First-principles data

rhombohedral Al4C3, +2.4% uniaxial strain along [11-20] / r²SCAN / minimum optical phonon frequency ω_min at the Γ point (imaginary modes negative) 178.6 1/cm / lattice thermal conductivity at room temperature, averaged over x, y and z 23.65 W m⁻¹ K⁻¹ / in-plane (⊥ c) lattice thermal conductivity at room temperature 23.70 W m⁻¹ K⁻¹ / c-axis lattice thermal conductivity at room temperature 23.56 W m⁻¹ K⁻¹ / directionally averaged lattice thermal conductivity at room temperature without isotope scattering 23.69 W m⁻¹ K⁻¹
amorphous In14Sn8Se78 / r2SCAN+rVV10 (remark: a learned potential made the glass; this method failed its lab check; its conductivities tend to be low) / Allen-Feldman thermal conductivity at 600 K 0.154 W m⁻¹ K⁻¹
AuCrF7 (space group P-1) / r2SCAN+U+rVV10 / calculated Eg (direct) 1.55 eV
Ba3RuO6 (space group C2/m), (001) surface, ending in half a plane of O over Ba / r²SCAN / mean surface excess energy per unit area 0.67 J m⁻² / directionally averaged mean tensile surface stress f 0.8 N/m